{"compound": "aragonite-type AmBO3", "method": "r2SCAN meta-GGA", "E above hull [meV per atom]": 22, "atomisation energy per atom [eV/atom]": 6.42, "ρ_calc [g cm⁻³]": 8.63, "heat of formation with spin-orbit effects included [eV/atom]": -3.033}
{"compound": "Ba2YCu3O6F", "space_group": "Pmmm", "method": "r²SCAN+U", "E above hull [meV per atom]": 64, "ρ_calc [g cm⁻³]": 6.23}